## Pb3ZnGe3Si2O14 [P321]
r²SCAN results
unit cell volume (Z = 1): 303.6 Å³
volume per atom: 13.20 Å³

## Ba2 Hf1 Se4 [I4/mmm, No. 139]
r²SCAN results
volume of the unit cell (Z = 2): 437.6 Å³

## sarcopside-type Ni3P2O8 [P21/c, No. 14]
SevenNet-l3i5 (machine-learned potential) results
conventional cell volume (Z = 2): 286.5 Å³

## Ba1 Hf2 O6 Sr1 [Imm2, No. 44]
r²SCAN results
unit cell volume: 283.0 Å³
number of atoms in the cell: 20
volume per atom: 14.15 Å³

## C1 Ge4 Si3 [R3m, No. 160]
PBEsol results
volume of the conventional unit cell (hexagonal axes, 24 atoms): 455.5 Å³

## Co2 Hf2 Ni5 [C2/m, No. 12]
r²SCAN results
unit cell volume: 226.1 Å³
number of formula units Z: 2
volume per atom: 12.56 Å³

## Ge1 Ni2 Ti1 [Fm-3m, No. 225]
r²SCAN results
unit cell volume (16 atoms): 197.9 Å³

## calcium metaplumbate (CaPbO3) [I4/mcm, No. 140]
PBEsol results
unit cell volume: 280.9 Å³
number of atoms in the cell: 20
volume per atom: 14.04 Å³

## C15H16AgN3O3S [P-1, No. 2]
r²SCAN+rVV10 results
volume of the conventional unit cell: 763.6 Å³
number of formula units Z: 2
volume per atom: 9.790 Å³

## Ga3 Mg2 Ni1 [Pmm2, No. 25]
PBEsol results
conventional cell volume: 98.20 Å³
number of atoms in the cell: 6

## Cd1 F6 Rb2 Zn1 [Fm-3m, No. 225]
PET-MAD-S 1.6 (machine-learned potential) results
unit-cell volume: 614.4 Å³
number of formula units Z: 4

## Ga1 In1 Se2 [R3m, No. 160]
PBE+D3(BJ) results
unit-cell volume (hexagonal axes): 321.7 Å³
number of formula units Z: 3

## ferrous orthotitanate (Fe2TiO4) [Fd-3m, No. 227]
HSE06 results
unit cell volume (Z = 8): 617.1 Å³
volume per atom: 11.02 Å³

## Li2 O8 Ti3 Zn1 [P213, No. 198]
PBEsol results
unit cell volume: 577.9 Å³
number of atoms in the cell: 56

## Si3 Ti3 V2 [P63/mcm, No. 193]
r²SCAN results
volume of the conventional unit cell (Z = 2): 228.6 Å³
volume per atom: 14.29 Å³

## Na3 Ni1 O2 [P42/mnm, No. 136]
SevenNet-0 (machine-learned potential) results
volume of the unit cell: 187.1 Å³
number of atoms in the cell: 12

## Ni1 Si3 Th1 [Cmmm, No. 65]
r²SCAN results
volume of the conventional unit cell (20 atoms): 347.4 Å³

## Al1 Cu1 Ga1 La1 Pt4 [P2/m, No. 10]
r²SCAN results
cell volume: 278.5 Å³
number of atoms in the cell: 16

## As1 H1 Mg1 Zn1 [R-3m, No. 166]
MACE-MPA-0 (machine-learned potential) results
volume of the unit cell (hexagonal axes, Z = 6): 380.1 Å³

## O4 Pt1 Sn1 [Cmmm, No. 65]
r²SCAN results
unit-cell volume: 138.0 Å³
number of formula units Z: 2

## Pd2GeSi [Pmc21]
PET-OMat-S (machine-learned potential) results
unit cell volume: 127.0 Å³
number of atoms in the cell: 8

## Cd1 K2 O4 Si1 [Pca21, No. 29]
r²SCAN results
volume of the unit cell (Z = 8): 1007 Å³

## Bi1 Cl1 S2 Sr1 [C2/m, No. 12]
HSE06 results
cell volume (Z = 4): 593.4 Å³
volume per atom: 29.67 Å³

## KOsO2F2 [C2221]
r²SCAN+rVV10 results
unit-cell volume (Z = 4): 308.2 Å³

## Mg2SnTe3 [Immm]
PET-OMAD-S (machine-learned potential) results
cell volume V (Z = 2): 329.6 Å³

## copper(I) arsenide (Cu3As) [P63/mmc, No. 194]
r²SCAN results
volume of the conventional unit cell (Z = 2): 102.6 Å³

## Mg5Ir2 [P63/mmc]
r²SCAN results
unit cell volume (Z = 4): 503.7 Å³
volume per atom: 17.99 Å³

## Ba1 Mn1 P2 Rh1 [I-4m2, No. 119]
AM05 results
volume of the conventional unit cell (10 atoms): 186.3 Å³

## Cu2ZnSnSe4 [Pmn21]
PBEsol results
unit-cell volume (16 atoms): 362.3 Å³
volume per atom: 22.64 Å³

## Ag1 Al6 Cu1 [P4/mmm, No. 123]
EAM (force field) results
unit cell volume (Z = 1): 129.0 Å³

## Ga2 Mg1 N4 Sn1 [Pmm2, No. 25]
r²SCAN results
volume of the conventional unit cell: 101.5 Å³
number of atoms in the cell: 8
volume per atom: 12.68 Å³

## Al1 O7 Sc1 Si2 [C2, No. 5]
PBE results
cell volume V: 236.4 Å³
number of atoms in the cell: 22
volume per atom: 10.75 Å³